Formula  Space group  Theory  Share of the positive part of the expansion at 300 K that modes with a negative Grüneisen parameter cancel, by r2SCAN [%]  Mean linear thermal expansion at 300 K in the full quasi-harmonic approximation by r2SCAN [10⁻⁶/K]  Thermal stress on silicon for each kelvin (from the expansion by r2SCAN) [MPa/K]
Co<sub>3</sub>MnB<sub>4</sub>  Pm  DFT-r2SCAN  0.00  10.6  3.70